Sc₄CP₂ (space group No. 55)
functional: PBEsol
near-Fermi-level density of states (DOS, window half-width ≈ 0.4 eV): 0.628 states/eV per atom
GH: 65.23 GPa
VRH Young's modulus: 163.1 GPa
Poisson's ratio (Hill): 0.250
polycrystalline longitudinal sound velocity: 7.517 km s⁻¹
transverse sound velocity vt of the polycrystalline aggregate: 4.339 km s⁻¹

AgGeSb (space group No. 198)
functional: r2SCAN
remark: doubtful
near-Fermi-level density of states (DOS, window half-width ≈ 0.4 eV): 0.488 states/eV per atom

Lu₂AlGaC₂ (space group No. 6)
functional: PBEsol
near-Fermi-level density of states (DOS, window half-width ≈ 0.4 eV): 0.124 states/eV per atom
GH: 91.48 GPa
VRH Young's modulus: 216.9 GPa
mixing energy relative to LuAlC and LuGaC in the Cmcm structure: -5.047 meV atom⁻¹
Poisson's ratio (Hill): 0.186
polycrystalline longitudinal sound velocity: 5.184 km s⁻¹

Pd₃CuSe₆ (space group No. 146), substitutional Fe impurity at the Pd site (site 1 of 3), substitution level 1/12
functional: PBEsol
near-Fermi-level density of states (DOS, window half-width ≈ 0.4 eV): 0.479 states/eV per atom

NbW₇ (space group No. 166), neutral vacant Nb site, 32-site supercell
functional: r2SCAN+D3(BJ)+SOC
near-Fermi-level density of states (DOS, window half-width ≈ 0.4 eV): 0.427 states/eV per atom

V₂Cr₃MoMn₆ (space group No. 107)
functional: r2SCAN
remark: doubtful: the cells may be in different spin or electronic states, so their differences needn't come from the stated change
near-Fermi-level density of states (DOS, window half-width ≈ 0.4 eV): 1.130 states/eV per atom
mixing energy relative to VCr₂Mn₃ and VMo₂Mn₃ in the P4/mmm structure: 40.54 meV atom⁻¹

ZrAuAl₂ (space group No. 123), neutral vacant Au site, 32-site supercell
functional: rMS-RPBEl
near-Fermi-level density of states (DOS, window half-width ≈ 0.4 eV): 0.446 states/eV per atom

PuRu₃C (space group No. 221)
functional: PBEsol
near-Fermi-level density of states (DOS, window half-width ≈ 0.4 eV): 1.690 states/eV per atom
spin polarization ratio near the Fermi energy: 73.97 %
max. atomic spin moment ms: 4.249 μ_B

Pd6Te5S (space group R32)
functional: MS1
near-Fermi-level density of states (DOS, window half-width ≈ 0.4 eV): 0.499 states/eV per atom

Ti6TaSiC4 (space group P-6m2)
functional: PBEsol
near-Fermi-level density of states (DOS, window half-width ≈ 0.4 eV): 0.449 states/eV per atom

Pd₅Sn₇ (space group No. 107), uniaxially strained by -1.5% along [100]
functional: optB88-vdW
near-Fermi-level density of states (DOS, window half-width ≈ 0.4 eV): 0.388 states/eV per atom

Ca₂Pd₄ZnGe₃ (space group No. 115), substitutional In impurity at the Pd site (site 1 of 3), substitution level 1/16
functional: SOGGA11
near-Fermi-level density of states (DOS, window half-width ≈ 0.4 eV): 0.479 states/eV per atom

Mn₂Fe₄Al₃In₃ (space group No. 139)
functional: HSE06
remark: doubtful: it relaxed to a cell whose proportions differ from the given one's by over 8%
near-Fermi-level density of states (DOS, window half-width ≈ 0.4 eV): 0.302 states/eV per atom
spin polarization ratio near the Fermi energy: -8.65 %
max. atomic spin moment ms: 4.291 μ_B

Al₅HfN₆ (space group No. 12)
functional: r2SCAN
near-Fermi-level density of states (DOS, window half-width ≈ 0.4 eV): 0.186 states/eV per atom

Pu₂Ir₃Rh₃B₄ (space group No. 191), 1:1 superlattice
functional: PBEsol
near-Fermi-level density of states (DOS, window half-width ≈ 0.4 eV): 1.071 states/eV per atom
spin polarization ratio near the Fermi energy: 74.12 %
GH: 119.1 GPa
VRH Young's modulus: 308.4 GPa
elastic tensor component C11: 390.4 GPa
elastic tensor component C12: 156.2 GPa

Tl₂BiO₅ (space group No. 15), uniaxially strained by -2.25% along [100]
functional: PBEsol
near-Fermi-level density of states (DOS, window half-width ≈ 0.4 eV): 0.209 states/eV per atom
energy relative to the unstrained structure: 1.177 meV atom⁻¹
applied uniaxial stress (σ > 0 for tension): -0.910 GPa